Computed values

With MS2, we obtain for AlB₂N₃ in No. 119 (+1.6% biaxial strain in the (001) plane, other dimensions held) a directional harmonic mean hole mass ⟨1/mh*⟩⁻¹ of 0.787 m_e, an E(ε) − E(0) of 7.518 meV/atom and an average in-plane stress (tensile positive) of 11.06 GPa.